First-principles data

compound & space group & system & functional & result \\
\hline
Cu2SnS3 (dicopper tin trisulfide) & No. 44 & under 6 GPa pressure & DFT-r2SCAN & calculated energy band gap 0.0 eV \\
tetragonal CuGaSe2 (110)/cubic GaP (110) heterojunction & - & - & DFT-HSE06 & valence band offset E_v(film) − E_v(substrate) 0.19 eV \\
PdCs2H6 & No. 225 & - & HSE06+BSE & lowest bright exciton energy 3.634 eV; refractive index at 589 nm including excitonic effects 1.933 \\
2D heterostructure TeO2/SnS2 & - & - & r2SCAN+rVV10 & E_bind 13.52 meV/Å^2; interlayer distance d 3.123 Å; interfacial dipole -0.03 eV \\